r2SCAN gives Fr4AmO5 in C2, #5 an electron effective mass of 23.00 m_e. HSE06 predicts that AlBN2 in R3m, #160 (at the lattice parameters of GaBN2) has an electron effective mass of 0.41 m_e. r2SCAN+D3(BJ)-ATM predicts that BaSiF6 in R-3 has an electron effective mass of 0.64 m_e. HSE06 with spin-orbit coupling where it matters, over all directions predicts that Au2GeO3 in P212121, #19 (carriers: electrons) has an electron effective mass of 1.45 m_e. r2SCAN gives X1-lanthanum monosilicate an electron effective mass of 2.00 m_e. r2SCAN+U predicts that Sr3MgCoO6 in C2/c, #15 has an electron effective mass of 6.90 m_e. r2SCAN predicts that Th3PuO8 in R-3m, #166 has an electron effective mass of 9.30 m_e. rVV10 predicts that SbNTe in P21/c, #14 has an electron effective mass of 0.66 m_e. r2SCAN gives RbAlSbH in R3m, #160 an electron effective mass of 0.40 m_e. r2SCAN gives AcHF4 in Cmcm, #63 an electron effective mass of 0.59 m_e. r2SCAN predicts that Cr2Ag2SbS6 in C2/m, #12 has an electron effective mass of 0.54 m_e. r2SCAN+U+rVV10 predicts that KAgCoCl6 in C2, #5 has an electron effective mass of 16.00 m_e. r2SCAN gives Sr2CaSe3 in Cmcm, #63 (+3.38% shear, axes [001] and [010]) (remark: doubtful) an electron effective mass of 0.55 m_e. r2SCAN+rVV10 gives tetradecafluoropentacene in P21/c, #14 ((010) biaxial strain, ε∥ = -3%, ε⊥ = 0) an electron effective mass of 1.36 m_e. r2SCAN predicts that Fr2Rb4IBr5 in C2/m, #12 has an electron effective mass of 0.38 m_e. r2SCAN+rVV10 predicts that Ag(O2)2F in C2/m, #12 has an electron effective mass of 1.60 m_e.